## AgCu3Ca4Te4F4 (space group I-42m, #121)
HSE06 results
remark: doubtful: it includes the strain energy of another functional's geometry
energy of mixing from CaCuTeF and CaAgTeF in the P4/nmm structure: 8.922 meV/atom